Calculated properties

TiCo (Pm-3m, No. 221); PBEsol; unit cell volume (2 atoms): 25.35 Å³; volume per atom: 12.68 Å³
RbGe2AsBr2 (P-6m2, No. 187); PET-OMat-S (machine-learned potential); unit cell volume (6 atoms): 176.1 Å³; volume per atom: 29.34 Å³
Fe3Al (Pm-3m, No. 221); r²SCAN; unit cell volume (Z = 4): 195.8 Å³; volume per atom: 12.24 Å³
AlNiF6 (R-3, No. 148); HSE06; unit cell volume (hexagonal axes, Z = 3): 274.5 Å³
HfFeGaH (P4/nmm, No. 129); PBEsol; unit cell volume: 94.64 Å³; number of atoms in the cell: 8; volume per atom: 11.83 Å³
Sb3GaN4 (P3m1, No. 156); MACE-MPA-0 (machine-learned potential); unit cell volume (8 atoms): 129.2 Å³
CuZn2Au3Si2Te8 (P2, No. 3); HSE06; unit cell volume: 633.4 Å³; number of atoms in the cell: 16
Mg3N2 (R-3c); SevenNet-0 (machine-learned potential); unit cell volume (hexagonal axes): 367.1 Å³; number of atoms in the cell: 30
VAl (R-3m, No. 166); PBEsol; unit cell volume (hexagonal axes): 85.33 Å³; number of formula units Z: 3; volume per atom: 14.22 Å³
CaGdLi2Pb2 (C2/m); r²SCAN; unit cell volume (12 atoms): 304.2 Å³
Li4Ag (I4/m, No. 87); PET-MAD-S 1.6 (machine-learned potential); unit cell volume: 171.9 Å³; number of atoms in the cell: 10
MgPt5Zn2 (I4/mmm); r²SCAN; unit cell volume (16 atoms): 235.5 Å³
BVCSn (R3m, No. 160); LDA; unit cell volume (hexagonal axes): 146.6 Å³; number of atoms in the cell: 12
cotunnite-type CaF2; PBEsol; unit cell volume (Z = 4): 146.3 Å³; volume per atom: 12.19 Å³
MgAuPd2 (P4/mmm, No. 123); r²SCAN; unit cell volume (4 atoms): 63.25 Å³
MgNi(OH)6 (P1, No. 1); r²SCAN+U+rVV10; unit cell volume: 95.76 Å³; number of formula units Z: 1
brannerite-type ZnV2O6 (C2/m); r²SCAN; unit cell volume: 197.3 Å³; number of atoms in the cell: 18; volume per atom: 10.96 Å³
YPaO4 (R-3m, No. 166); r²SCAN; unit cell volume (hexagonal axes): 477.0 Å³; number of atoms in the cell: 36
BiCdF6 (R-3, No. 148); r²SCAN; unit cell volume (hexagonal axes, 24 atoms): 423.1 Å³
CdYAsSe (R3m); LDA; unit cell volume (hexagonal axes, 12 atoms): 354.0 Å³
NaV2O4 (C2/c, No. 15); vdW-DF3-opt2; unit cell volume (Z = 4): 315.0 Å³
Cd2Zn2Sn3GeO12 (R3, No. 146); MACE-MPA-0 (machine-learned potential); unit cell volume (hexagonal axes): 737.3 Å³; number of atoms in the cell: 60
NaInS (Cmcm, No. 63); PBEsol; unit cell volume (Z = 4): 294.8 Å³; volume per atom: 24.57 Å³
LiVCoAl (F-43m, No. 216); r²SCAN; unit cell volume: 187.5 Å³; number of atoms in the cell: 16; volume per atom: 11.72 Å³